## tetragonal SnCa₄Se₅ in I4/m, #87
r²SCAN+rVV10 results
volume of the unit cell (Z = 2): 523.4 Å³
volume per atom: 26.17 Å³

## hexagonal TaGeSe₂ in P6₃/mmc, #194
HSE06 results
unit cell volume (8 atoms): 174.5 Å³

## high quartz (silica)
PBE+D3(BJ) results
unit-cell volume (Z = 3): 124.6 Å³

## trigonal In₈P₄As₃Sb in P3m1, #156
GFN1-xTB (tight binding) results
conventional cell volume: 447.1 Å³
number of formula units Z: 1

## rhombohedral Ca₅Se₄I₂ in R3m, #160
r²SCAN+rVV10 results
unit cell volume (hexagonal axes, 33 atoms): 967.9 Å³

## trigonal VHf₄S₆Se₄ in P3m1, #156
rVV10 results
conventional cell volume: 345.6 Å³
number of formula units Z: 1

## LiGaC in F-43m
MS2 results
conventional cell volume: 123.9 Å³
number of formula units Z: 4
volume per atom: 10.32 Å³

## tetragonal Ag₄TeSe in P4mm, #99
r²SCAN+D3(BJ) results
unit cell volume: 149.3 Å³
number of formula units Z: 1